DFT results

[PET-OMAD-S (machine-learned potential)] PbNa (P4/mmm): unit cell volume = 54.76 Å³, number of atoms in the cell = 2
[PET-OMat-S (machine-learned potential)] NiPd2Co (Pmm2): cell volume V = 52.97 Å³, number of formula units Z = 1
[PET-MAD-S 1.6 (machine-learned potential)] MgSiAs2 (magnesium silicon arsenide) (Cm): unit cell volume (Z = 4) = 378.0 Å³
[DFT-r2SCAN] KAg2AsO4 (I-42m): unit-cell volume = 245.2 Å³, number of formula units Z = 2
[r2SCAN+U] UFrI6 (C2): conventional cell volume = 884.6 Å³, number of formula units Z = 2
[PET-MAD-S 1.6 (machine-learned potential)] Ti2ZnO4 (Fd-3m): cell volume (56 atoms) = 601.5 Å³
[DFT-r2SCAN] RbTbSe2 (R-3m): unit cell volume (hexagonal axes) = 370.1 Å³, number of atoms in the cell = 12, volume per atom = 30.84 Å³
[MS0] Cu4ZrIn (F-43m): cell volume = 343.4 Å³, number of atoms in the cell = 24, volume per atom = 14.31 Å³
[DFT (LDA)] Ba4OSe3 (R-3m): unit cell volume (hexagonal axes, 24 atoms) = 717.8 Å³
[CHGNet 0.3.0 (machine-learned potential)] BiMnK (P4/nmm): unit cell volume (6 atoms) = 198.3 Å³
[DFT (LDA)] AlCu2Ag (F-43m): unit cell volume (16 atoms) = 210.5 Å³
[SevenNet-l3i5+D3(BJ) (machine-learned potential)] ZnGa2GeO6 (R3): cell volume (hexagonal axes) = 299.7 Å³, number of formula units Z = 3